r²SCAN+rVV10 gives Fd-3m Fe3O4(100) on Fm-3m CrN(100) (remark: this method failed a lab check: work of separation) a work of separation of 2.88 J/m².
r²SCAN+rVV10 predicts that I4/mcm Mo$_{5}$Si$_{3}$(100) on top of Fm-3m NbN(100) has a work of separation of 2.97 J/m², a minimum distance across the interface d$_{min}$ of 2.15 Å and a work function difference (Mo$_{5}$Si$_{3}$ minus NbN) of 1.15 eV.
r²SCAN+rVV10 predicts that Fm-3m LaSe(100) on I4/mmm NbGa3(001) has a work of separation of 1.70 J/m², a minimum distance across the interface d$_{min}$ of 3.02 Å and a work function difference (LaSe minus NbGa$_{3}$) of -2.26 eV.
r²SCAN+rVV10 predicts that Fm-3m Pt(100) on top of P4$_{3}$2$_{1}$2 Cu$_{2}$S(101) (remark: this method failed a lab check: work of separation) has a work of separation of 2.82 J/m².
r²SCAN+rVV10 gives P2$_{1}$3 FeSi(110) on top of P2$_{1}$/c As$_{2}$Se$_{3}$(010) a work of separation of 1.13 J/m², a minimum distance across the interface d$_{min}$ of 2.29 Å and an interfacial dipole of 0.468 eV.
r²SCAN+rVV10 predicts that Fm-3m Al(110) on I4/m Nb5Se4(100) has a work of separation of 0.947 J/m², a minimum distance across the interface d$_{min}$ of 2.65 Å and a work function difference (Al minus Nb$_{5}$Se$_{4}$) of 0.198 eV.
r²SCAN+rVV10 predicts that C2/m Lu$_{2}$Si$_{2}$O$_{7}$(110) on top of Fm-3m MgSe(100) has a work of separation of 0.95 J/m², a minimum distance across the interface d$_{min}$ of 2.00 Å and an interfacial dipole of -0.27 eV.
r²SCAN+rVV10 gives Fm-3m CaS(100) on top of R-3m KHoS$_{2}$(0001) a work of separation of 0.198 J/m², a minimum distance across the interface d$_{min}$ of 3.14 Å and an interfacial dipole of 0.375 eV.
r²SCAN+rVV10 gives P6$_{3}$/mmc WB$_{2}$(0001) on top of R-3c AlF$_{3}$(01-12) (remark: this method failed a lab check: work of separation) a work of separation of 0.508 J/m².
r²SCAN+rVV10 predicts that Pnma PbCl$_{2}$(001) on top of I4$_{1}$/a CaZnF$_{4}$(112) has a work of separation of 0.472 J/m², a minimum distance across the interface d$_{min}$ of 2.38 Å and an interfacial dipole of -0.0543 eV.
r²SCAN+rVV10 predicts that the K-terminated cubic perovskite-type KMgF$_{3}$(001)/Re(0001) interface (remark: this method failed a lab check: a work of adhesion's change between two substrates) has a work of separation of 0.34 J/m², a work of adhesion (limited to the metal's work of cohesion) of 0.34 J/m² and a contact angle of 153 °.
r²SCAN+rVV10 gives I4/mmm In(101) on top of P3m1 CuScS$_{2}$(11-20) (remark: this method failed a lab check: work of separation) a work of separation of 0.727 J/m².
r²SCAN+rVV10 gives Pm-3m YMg(100) on top of I-42m Cu$_{2}$CdGeTe$_{4}$(001) (remark: this method failed a lab check: work of separation) a work of separation of 2.89 J/m².
r²SCAN+rVV10 predicts that the Ti-terminated aluminium diboride-type TiB$_{2}$(0001)/Sb(0001) interface has a work of separation of 2.23 J/m², a contact angle of 0 ° and a vertical distance across the interface of 2.27 Å.
r²SCAN+rVV10 gives R-3m NaScO$_{2}$(0001) on top of P4$_{2}$/nmc HfO$_{2}$(101) a work of separation of 0.404 J/m², a minimum distance across the interface d$_{min}$ of 2.25 Å and an interfacial dipole of -1.02 eV.
r²SCAN+rVV10 gives P6$_{3}$/mmc Ru(0001) on top of Fm-3m Au(111), fit 4 a work of separation of 3.37 J/m², a minimum distance across the interface d$_{min}$ of 2.64 Å and a work function difference (Ru minus Au) of -0.287 eV.
r²SCAN+rVV10 gives I-42d AgAlS$_{2}$(101) on top of F-43m GaAs(110) a work of separation of 0.57 J/m², a minimum distance across the interface d$_{min}$ of 2.31 Å and an interfacial dipole of 0.40 eV.
r²SCAN+rVV10 gives P42/mnm GeO2(110) on P3121 BaZnO2(01-12) a work of separation of 1.71 J/m², a minimum distance across the interface d$_{min}$ of 1.78 Å and an interfacial dipole of 2.42 eV.
r²SCAN+rVV10 gives P4$_{2}$/mnm V$_{8}$N(110) on top of Fm-3m TiN(100), fit 2 a work of separation of 3.96 J/m², a minimum distance across the interface d$_{min}$ of 1.95 Å and a work function difference (V$_{8}$N minus TiN) of 0.975 eV.
r²SCAN+rVV10 gives P21/m TiS3(001) on P-3m1 AgScSe2(10-10) a work of separation of 0.27 J/m², a minimum distance across the interface d$_{min}$ of 3.47 Å and an interfacial dipole of -0.09 eV.
r²SCAN+rVV10 gives Pm-3m BaSnO$_{3}$(110) on top of R-3m BaTiF$_{6}$(01-12) a work of separation of 1.59 J/m², a minimum distance across the interface d$_{min}$ of 1.74 Å and an interfacial dipole of 0.78 eV.
r²SCAN+rVV10 gives P4/nmm ZrSiS(001) on top of Pm-3m HoHg(110) a work of separation of 1.50 J/m², a minimum distance across the interface d$_{min}$ of 2.61 Å and a work function difference (ZrSiS minus HoHg) of 1.03 eV.
r²SCAN+rVV10 gives C2/m Sc2Si2O7(010) on R3m Sb2TeSe2(0001) a work of separation of 0.39 J/m² and a minimum distance across the interface d$_{min}$ of 3.03 Å.
r²SCAN+rVV10 predicts that P2$_{1}$3 FeSi(110) on top of Cmc2$_{1}$ Rb$_{2}$S$_{3}$(100) has a work of separation of 1.37 J/m², a minimum distance across the interface d$_{min}$ of 2.18 Å and an interfacial dipole of 0.94 eV.
r²SCAN+rVV10 predicts that P63mc InN(10-10) on P42/mnm MgF2(101) has a work of separation of 0.68 J/m², a minimum distance across the interface d$_{min}$ of 2.16 Å and an interfacial dipole of -0.34 eV.
r²SCAN+rVV10 predicts that Pmmn Cu$_{3}$Sn(100) on top of P4$_{2}$/mnm MoO$_{2}$(100), fit 2 has a work of separation of 1.05 J/m², a minimum distance across the interface d$_{min}$ of 1.93 Å and a work function difference (Cu$_{3}$Sn minus MoO$_{2}$) of -1.53 eV.
r²SCAN+rVV10 predicts that Fm-3m LiI(110) on top of I-42d CuAlTe$_{2}$(110) has a work of separation of 0.58 J/m², a minimum distance across the interface d$_{min}$ of 2.69 Å and an interfacial dipole of -0.85 eV.
r²SCAN+rVV10 predicts that P6/mmm MgB2(10-10) on C2/m CuNbO3(110) (remark: this method failed a lab check: work of separation) has a work of separation of 2.70 J/m².
r²SCAN+rVV10 gives I4/mmm MoSi$_{2}$(001) on top of Pm-3m Pd$_{3}$Sn(100) a work of separation of 4.31 J/m², a minimum distance across the interface d$_{min}$ of 2.25 Å and a work function difference (MoSi$_{2}$ minus Pd$_{3}$Sn) of -0.37 eV.
r²SCAN+rVV10 predicts that Mo(110) on TaC(110) (rock salt structure) has a work of separation of 5.20 J/m², a work of adhesion (limited to the metal's work of cohesion) of 5.20 J/m², a contact angle of 57.1 ° and a vertical distance across the interface of 1.97 Å.
r²SCAN+rVV10 gives Cmcm KCuO2(010) on C2/c SrAl4O7(100) a work of separation of 0.81 J/m², a minimum distance across the interface d$_{min}$ of 2.51 Å and an interfacial dipole of -1.33 eV.
r²SCAN+rVV10 predicts that C2/m Nb6C5(11-1) on Pm-3m Cu3Au(111) has a work of separation of 3.06 J/m², a minimum distance across the interface d$_{min}$ of 1.95 Å and a work function difference (Nb$_{6}$C$_{5}$ minus Cu$_{3}$Au) of -1.48 eV.